{"formula": "As1 Ge1 La2 Pd2", "sg": "P-6m2", "xc": "DFT-HSE06", "volume [Å³ per atom]": 22.7}
{"formula": "SrIn2P2", "sg": "R-3m", "xc": "r²SCAN+rVV10", "ab-plane effective electron mass [m_e]": 0.13, "electron effective mass along [001] [m_e]": 0.091}
{"formula": "Br2 Mn1", "sg": "P-3m1", "xc": "r²SCAN+U+rVV10", "Bader volume averaged over Mn sites [Å3]": 12.2, "Bader volume averaged over Br sites [Å3]": 34.2}
{"formula": "Ga1 La2 Zn1", "sg": "P4/mmm", "xc": "DFT-r2SCAN", "reflectance (λ = 450 nm) [%]": 62, "reflectance (λ = 550 nm) [%]": 60, "reflectance (λ = 633 nm) [%]": 58, "reflectance (λ = 650 nm) [%]": 58}
{"formula": "SO3", "sg": "R-3c", "xc": "r²SCAN+rVV10", "ρ [g cm⁻³]": 4.35, "decomposition energy (negative if stable) [meV per atom]": 801, "cohesion energy [eV per atom]": 3.27, "expt.": "SO3 (phase not stated): cohesive energy = 1480.8 kJ/mol (enthalpy of atomisation at 298 K); SO3 (γ, Pna21): density = 2.29 g/cm³"}
{"formula": "α-Sr3(PO4)2", "sg": "R-3m", "case": "C on O's site, site 6c at 0 0 0.33", "xc": "r²SCAN with HSE06 band edges", "remark": "further charges may be stable", "(4+/2+) level relative to the valence band maximum [eV]": 1.98, "(4+/2+) level's depth below the conduction band minimum [eV]": 5.46, "(2+/+) level relative to the valence band maximum [eV]": 2.04, "(2+/+) level's depth below the conduction band minimum [eV]": 5.40, "(+/0) level relative to the valence band maximum [eV]": 3.04, "(+/0) level's depth below the conduction band minimum [eV]": 4.40}
{"formula": "Cu2 K1 Nb1 Se4", "sg": "Ama2", "case": "excess electron self-trapped as a small polaron", "xc": "r²SCAN+rVV10", "remark": "no self-trapped carrier was found", "polaron binding energy [eV]": 0.00}
{"formula": "Al1 Bi1 In2 Se6", "sg": "C2/c", "xc": "r²SCAN+rVV10", "shear elastic modulus [GPa]": 8.3, "E [GPa]": 21.3, "Poisson's ratio": 0.28, "ρ [g cm⁻³]": 5.38, "bulk modulus [GPa]": 12.7, "universal anisotropy": 2.9}
{"formula": "Ba5 I4 Pb1", "sg": "I4/m", "xc": "r²SCAN+rVV10", "volume [Å³ per atom]": 43.3}
{"formula": "Ga2 Ge1 O5", "sg": "Pnnm", "case": "P substitutional on O (P_O) (site 2 of 4), substitution level 1/20", "xc": "DFT (LDA)", "remark": "doubtful: it includes the strain energy of another functional's geometry", "substitution energy E_sub [eV]": 6.13}
{"formula": "Hg1 K2 Sn1", "sg": "Cmcm", "xc": "r²SCAN shifted to the HSE06 gap", "calculated absorption edge offset above E_g [eV]": 0.28, "direct optical absorption onset E_onset at 10 μm⁻¹ [eV]": 1.42, "589 nm absorption coefficient due to k-conserving transitions [per μm]": 76, "theoretical maximum power conversion efficiency of a 0.5 μm thick solar cell from direct absorption [%]": 3.2}
{"formula": "Al3 Co1 La3 Si2", "sg": "P-62m", "xc": "DFT-PBEsol", "mean density of states in a window of roughly ±0.2 eV centred on E_F [states/eV per atom]": 0.457, "Voigt–Reuss–Hill shear modulus [GPa]": 50.81, "Young's modulus (Voigt–Reuss–Hill average) [GPa]": 126.4, "elastic constant C11 [GPa]": 122.8, "elastic constant C12 [GPa]": 47.00, "elastic constant C13 [GPa]": 64.81}
{"formula": "As2 O7 Zn2", "sg": "C2/c", "case": "missing As atom (v_As), 8f site at (0.1, 0.0, 0.31)", "xc": "r²SCAN with HSE06 band edges", "number of unpaired electrons in the -4 charge state": 1}
{"formula": "cubic sodium chloride (110) on a monoclinic lanthanum disilicate (011) substrate", "xc": "r²SCAN+rVV10", "W_sep [J m-2]": 0.760, "shortest film–substrate distance [Å]": 2.23, "interface dipole Δ [eV]": 1.72}
{"formula": "Cd2 Cl7 Cs1 Li2", "sg": "I4/mmm", "xc": "r²SCAN+rVV10", "basal-plane hole effective mass [m_e]": 1.2, "c-axis hole mass m_h,c [m_e]": 17}
{"formula": "P1 Pt3 Y1", "sg": "P4mm", "xc": "PET-OMat-S (machine-learned potential)", "formation energy from the elements [eV per atom]": -1.03}